Simulation summary

hexagonal N₂TiZr (P-6m2) by PET-OMAD-S (machine-learned potential) → entropy at 298.15 K 65.16 J/(mol K)
trigonal magnesium tin nitride (MgSnN2) (P3m1) by PET-OMAD-S (machine-learned potential) → entropy at 298.15 K 73.40 J/(mol K)
hexagonal AuPSr (P-6m2) by PET-OMAD-S (machine-learned potential) → entropy at 298.15 K 119.31 J/(mol K)
CoO₂Pt delafossite by GGA-PBEsol → entropy at 298.15 K 67.68 J/(mol K)
α-rhombohedral elemental boron (B), at 10 GPa by GGA-PBEsol → entropy at 298.15 K 4.904 J/(mol K); vs lab value: B (phase not stated) at ambient pressure: standard entropy 1.4 cal/(mol K)
BVO4 (I41/amd) by PET-OMAD-S (machine-learned potential) → entropy at 298.15 K 61.92 J/(mol K)
BaAgSb (P-6m2) by GGA-PBEsol → entropy at 298.15 K 142.86 J/(mol K)
Te (P3121), at 0.5 GPa by r²SCAN → entropy at 298.15 K 49.78 J/(mol K); vs lab value: Te (P3121) at ambient pressure: standard entropy 11.9 cal/(mol K) (298 K)